DFT results

rhombohedral Sr3Al2Se6O18 (space group R-3c) by HSE06 hybrid DFT -> calculated smallest direct gap 5.51 eV, calculated E_gap with SO coupling 5.39 eV
triclinic C8H15ClN2O (space group P-1) by HSE06 hybrid DFT -> calculated smallest direct gap 5.42 eV, calculated E_gap with SO coupling 5.36 eV
rhombohedral rubidium sodium plutonium bromide RbNa2PuBr6 (space group R3) by HSE06 hybrid DFT -> calculated smallest direct gap 3.56 eV
Ag2FeGeS4 (space group I-42m) by HSE06 hybrid DFT -> calculated smallest direct gap 2.17 eV
triclinic ZrCaGeO5 (space group P-1) by HSE06 hybrid DFT -> calculated smallest direct gap 5.64 eV, calculated E_gap with SO coupling 5.63 eV
monoclinic cesium potassium thallium fluoride Cs2KTl3F6 (space group C2/m) by HSE06 hybrid DFT -> calculated smallest direct gap 4.61 eV, calculated E_gap with SO coupling 4.39 eV, calculated smallest direct gap including spin–orbit coupling (SOC) 4.41 eV
triclinic Pb4Fe3ScO16B4 (space group P-1) by r²SCAN+U+rVV10 -> calculated smallest direct gap 2.56 eV
CuZnCl3 (space group C2/m) by HSE06 hybrid DFT -> calculated smallest direct gap 3.35 eV, calculated E_gap with SO coupling 3.28 eV